Simulation summary

## Fe5Ge3 (space group Im-3m)
rVV10 results
volume of the conventional unit cell: 190.6 Å³
number of formula units Z: 2